Computed values

- CsRuP4O12 [P21]: r2SCAN meta-GGA convex hull distance ΔE_hull 0.0 meV per atom, atomization energy per atom 5.17 eV per atom, density 3.51 g cm⁻³
- Li3Nb6O11 [#164]: r2SCAN meta-GGA (remark: the magnetic order is undecided) highest magnetic moment on any atom 0.17 μB, μ_0M_s 0.15 T, modulus of the electron spin polarization P(EF) 95 %, energy advantage of parallel spin alignment over the best alternative arrangement 0.0 meV per magnetic atom
- Ca2Pd5Zn4 [#69]: r2SCAN meta-GGA Drude plasma energy ħΩ_p 4.50 eV, rms electron group velocity at EF 6.33 ×10⁵ m/s, ρλ 17.1 ×10⁻¹⁶ Ω m², minimum plasma energy ħω_p 3.42 eV, maximum Drude plasma frequency 6.05 eV, product of resistivity and electron mean free path along the most favourable axis 10.8 ×10⁻¹⁶ Ω m²
- BaNi4O8 [#166]: r2SCAN meta-GGA electronic density of states near the Fermi level (within about 0.4 eV) 0.390 states/eV per atom, spin polarisation of the electronic states near the Fermi level 13.74 %, maximum local spin moment 1.649 μB
- LuMo5 [P4/mmm]: TM V/N 16.9 Å^3/atom
- α-strontium uranate: DFT (PBEsol) computed electronic band gap 2.09 eV
- Ca2Ir3PtSi4 [#115]: r2SCAN meta-GGA V/N 16.8 Å^3/atom
- tetragonal Cu2ZnSnSe4(100) grown on tetragonal PbTiO3(100): r²SCAN+rVV10 with HSE06 band edges ΔEv (Cu2ZnSnSe4 relative to PbTiO3) 0.184 eV, ΔEc (Cu2ZnSnSe4 relative to PbTiO3) -1.91 eV
- perovskite calcium ruthenium trioxide: r2SCAN meta-GGA unsigned quadrupole coupling constant (QCC) of Ru 25.8 MHz, maximum ruthenium nuclear quadrupole resonance (NQR) frequency 7.20 MHz
- monoclinic GeP [C2/m]: HSE06 + SOC S (undoped, τ ∝ 1/DOS, 600 K) 281 μV/K, S (undoped, τ ∝ 1/DOS, 900 K) 330 μV/K
- ordered Ga0.875Al0.125As [#216]: r2SCAN meta-GGA electron Fröhlich coupling constant 0.066, stabilisation energy of the electron polaron 2.4 meV, effective mass of the electron polaron 0.064 m_e, hole–LO-phonon Fröhlich coupling αh 0.166, binding energy of the hole polaron 6.0 meV, polaron-renormalised hole mass 0.42 m_e
- Fe5MnPt4 [#83]: SevenNet-0 (machine-learned potential) (remark: without LO-TO splitting) highest optical phonon frequency at Γ 226 cm⁻¹
- Fe5IrSi2 [P-4m2]: r2SCAN meta-GGA density 9.40 g cm⁻³
- CeK2Li2S4 [#12]: r2SCAN meta-GGA computed electronic band gap 1.33 eV
- FeO6Pb2Zn [#146]: r²SCAN+U magnitude of ms(Fe) with SOC 3.90 μB
- La2RhN3 [Immm]: r2SCAN meta-GGA total e–ph coupling constant 0.25, Σλ_ν/λ for the three lowest phonon branches (ν = 1–3) 15 %, critical temperature for superconductivity 0.00 K, Tc (anisotropic) 0.00 K, phonon-enhanced Sommerfeld coefficient 6.9 mJ/(K² mol of formula units), density of states at the Fermi level for both spins 0.39 per eV per atom